Calculated properties

When Tl₃PO₄ (space group P6₃, hexagonal) (at 300 kelvin) is calculated with DFT-r2SCAN, the median group velocity of heat-carrying phonons along the direction of lowest thermal conductivity is 0.83 km/s.

We ran r2SCAN+U+rVV10 on TiCF₇ (space group P2, monoclinic) and found that its calculated electronic band gap is 4.74 eV.

We ran TM on Al₃NPAs (space group P3m1, trigonal) (+1% biaxial strain parallel to (112̄0)) and found that its E_strain is 1.853 meV atom⁻¹ and its average in-plane stress (σxx + σyy)/2 (tensile > 0) is 1.793 GPa.

When LaBiS₃ (space group P2₁/m, monoclinic) is calculated with r2SCAN+rVV10, the V/N is 24.7 A^3/atom.